First-principles data

crystal & symmetry & case & functional & remark & result \\
\hline
PdTa & P4/nmm, No. 129 & calculated at 300 K & DFT-r2SCAN & metallic, and in good metals electrons carry most of the heat; the lattice part leaves out scattering by electrons, so may be too high & electronic thermal conductivity LσT at 300 K (Wiedemann–Franz) 50 W/m-K; phononic part of the thermal conductivity for heat flow along the crystallographic a axis 18 W/m-K; κL along b 18 W/m-K; lattice thermal conductivity along [001] 13 W/m-K \\
In₃Y₆O₂ & I4/mmm, No. 139 & - & DFT-r2SCAN & metallic, and in good metals electrons carry most of the heat & electronic thermal conductivity LσT at 300 K (Wiedemann–Franz) 9.7 W/m-K; B/G 2.11; P-wave velocity VP 4.52 km/s; transverse acoustic velocity 2.44 km/s; Debye velocity 2.72 km/s; θ_Debye 278 K; minimum lattice contribution to the thermal conductivity 0.62 W/m-K \\
Ir₂CaGe₂ & I4/mmm, No. 139 & - & DFT-r2SCAN & metallic, and in good metals electrons carry most of the heat & electronic thermal conductivity LσT at 300 K (Wiedemann–Franz) 47 W/m-K; B/G 1.75; P-wave velocity VP 4.68 km/s; transverse acoustic velocity 2.67 km/s; Debye velocity 2.96 km/s; θ_Debye 337 K; minimum lattice contribution to the thermal conductivity 0.81 W/m-K \\
SnAuZr₆ & Pm3̄, No. 200 & - & DFT-r2SCAN & metallic, and in good metals electrons carry most of the heat & electronic thermal conductivity LσT at 300 K (Wiedemann–Franz) 19 W/m-K; B/G 1.78; P-wave velocity VP 4.90 km/s; transverse acoustic velocity 2.78 km/s; Debye velocity 3.09 km/s; θ_Debye 330 K; minimum lattice contribution to the thermal conductivity 0.75 W/m-K \\
SrNi2Si & R-3m & - & DFT-r2SCAN & metallic, and in good metals electrons carry most of the heat & electronic thermal conductivity LσT at 300 K (Wiedemann–Franz) 68 W/m-K; B/G 2.24; P-wave velocity VP 5.09 km/s; transverse acoustic velocity 2.69 km/s; Debye velocity 3.01 km/s; θ_Debye 340 K; minimum lattice contribution to the thermal conductivity 0.84 W/m-K \\
fluorite-type In₂Pt & - & calculated at 300 K & DFT-r2SCAN & metallic, and in good metals electrons carry most of the heat; the lattice part leaves out scattering by electrons, so may be too high & electronic thermal conductivity LσT at 300 K (Wiedemann–Franz) 130 W/m-K; lattice thermal conductivity 5.4 W/m-K; κL (isotopically pure) 5.4 W/m-K; lattice thermal conductivity at a grain size of 100 nm 3.5 W/m-K; phononic thermal diffusivity 2.9 mm²/s; isochoric heat capacity per unit volume 1.84 MJ/(m³ K); heat-capacity-weighted phonon–phonon linewidth in per cent of frequency 1.7 \\
tetragonal Nb₅Ge₃ & - & - & DFT-r2SCAN & metallic, and in good metals electrons carry most of the heat & electronic thermal conductivity LσT at 300 K (Wiedemann–Franz) 21 W/m-K; B/G 1.85; P-wave velocity VP 6.20 km/s; transverse acoustic velocity 3.47 km/s; Debye velocity 3.87 km/s; θ_Debye 451 K; minimum lattice contribution to the thermal conductivity 1.1 W/m-K \\
NbAu2 & P6/mmm & - & DFT-r2SCAN & metallic, and in good metals electrons carry most of the heat & electronic thermal conductivity at 300 K from the Wiedemann–Franz law (PBEsol+SOC) 53 W/m-K; B/G 2.82; P-wave velocity VP 4.30 km/s; transverse acoustic velocity 2.11 km/s; Debye velocity 2.37 km/s; θ_Debye 273 K; minimum lattice contribution to the thermal conductivity 0.71 W/m-K \\
Ti4AlGeC2 & P-6m2 & - & DFT-r2SCAN & metallic, and in good metals electrons carry most of the heat & electronic thermal conductivity LσT at 300 K (Wiedemann–Franz) 41 W/m-K; B/G 1.29; P-wave velocity VP 8.12 km/s; transverse acoustic velocity 5.02 km/s; Debye velocity 5.54 km/s; θ_Debye 691 K; minimum lattice contribution to the thermal conductivity 1.8 W/m-K \\
SnCuPtPd & I4̄m2, No. 119 & - & DFT-r2SCAN & metallic, and in good metals electrons carry most of the heat & electronic thermal conductivity LσT at 300 K (Wiedemann–Franz) 92 W/m-K; B/G 3.83; P-wave velocity VP 4.28 km/s; transverse acoustic velocity 1.88 km/s; Debye velocity 2.13 km/s; θ_Debye 254 K; minimum lattice contribution to the thermal conductivity 0.72 W/m-K \\
Y2Ni3Si5 & Ibam & - & DFT-r2SCAN & metallic, and in good metals electrons carry most of the heat & electronic thermal conductivity LσT at 300 K (Wiedemann–Franz) 32 W/m-K; B/G 1.72; P-wave velocity VP 6.80 km/s; transverse acoustic velocity 3.89 km/s; Debye velocity 4.32 km/s; θ_Debye 523 K; minimum lattice contribution to the thermal conductivity 1.3 W/m-K \\
Ag₂Pd₄La & I4/mmm, No. 139 & - & DFT-r2SCAN & metallic, and in good metals electrons carry most of the heat & electronic thermal conductivity LσT at 300 K (Wiedemann–Franz) 37 W/m-K; B/G 3.94; P-wave velocity VP 4.01 km/s; transverse acoustic velocity 1.75 km/s; Debye velocity 1.97 km/s; θ_Debye 223 K; minimum lattice contribution to the thermal conductivity 0.60 W/m-K \\
WTa₅ & Cmmm, No. 65 & - & DFT-r2SCAN & metallic, and in good metals electrons carry most of the heat & electronic thermal conductivity LσT at 300 K (Wiedemann–Franz) 45 W/m-K; B/G 3.18; P-wave velocity VP 4.25 km/s; transverse acoustic velocity 2.00 km/s; Debye velocity 2.25 km/s; θ_Debye 258 K; minimum lattice contribution to the thermal conductivity 0.68 W/m-K \\
Al₈Mg₃La & P3m1, No. 156 & - & DFT-r2SCAN & metallic, and in good metals electrons carry most of the heat & electronic thermal conductivity LσT at 300 K (Wiedemann–Franz) 33 W/m-K; B/G 2.09; P-wave velocity VP 6.06 km/s; transverse acoustic velocity 3.28 km/s; Debye velocity 3.66 km/s; θ_Debye 405 K; minimum lattice contribution to the thermal conductivity 0.97 W/m-K \\
MoNbTa₂ & Fm3̄m, No. 225 & - & DFT-r2SCAN & metallic, and in good metals electrons carry most of the heat & electronic thermal conductivity LσT at 300 K (Wiedemann–Franz) 64 W/m-K; B/G 4.23; P-wave velocity VP 4.60 km/s; transverse acoustic velocity 1.95 km/s; Debye velocity 2.21 km/s; θ_Debye 254 K; minimum lattice contribution to the thermal conductivity 0.71 W/m-K \\